Simulation summary

With PBEsol+DMFT, we obtain for Ni8Al (space group I4/mmm) an electronic heat capacity coefficient γ of 80.874 mJ/(mol K²).

Calculations on W3TiSe8 (space group P-6m2) with PBEsol+DMFT yield an electronic heat capacity coefficient γ of 2.88 mJ/(mol K²).

With PBEsol+DMFT, we obtain for L21-TiNi2Al an electronic heat capacity coefficient γ of 10.040 mJ/(mol K²). As measured, it has a Sommerfeld coefficient of 13.368 mJ/(mol K²) (Heusler).

With PBEsol+DMFT, we obtain for VN2S6 (space group R3) (+2.25% (0001) biaxial strain, out-of-plane dimension fixed) an electronic heat capacity coefficient γ of 12.006 mJ/(mol K²).

Calculations on L12 NbRu3 (+2.4% strain along the [110] axis, no transverse cell relaxation) with PBEsol+DMFT yield an electronic heat capacity coefficient γ of 13.248 mJ/(mol K²).

Calculations on PdCo2Pt5Ni2 (space group P2/m) (+2% strain along the [100] axis, no transverse cell relaxation) with PBEsol+DMFT yield an electronic heat capacity coefficient γ of 134.8 mJ/(mol K²).

With PBEsol+DMFT, we obtain for scheelite-type potassium perruthenate (KRuO4) an electronic heat capacity coefficient γ of 20.940 mJ/(mol K²).

Calculations on D019 MoCo3 (space group P6_3/mmc) with PBEsol+DMFT yield an electronic heat capacity coefficient γ of 16.508 mJ/(mol K²).